Q: What does SCAN give for Hf2ZrSnS8 [No. 1] (at a pressure of 1 GPa)?
A: The computed smallest direct gap is 1.036 eV.

Task: estimate the r²SCAN+rVV10 result for AgHg2InSe4 [No. 8].
Answer: second-order elastic constant C46 -0.7 GPa

Task: estimate the r²SCAN result for Ba2Ir3CuSn4 [P-4m2].
Answer: bare intraband plasma frequency ħω_p 3.68 eV, minimum unscreened ħω_p over polarizations 2.06 eV, lowest plasmon energy ħω_pl 11.87 eV, LSPR quality factor −ε′/ε″ (λ = 633 nm) 0.25, solar absorptivity of the opaque material 40 % and luminous transmittance of a 10 nm thick film 34 %

Task: estimate the HSE result for GaSbO3 [No. 148].
Answer: computed single-layer band gap 5.24 eV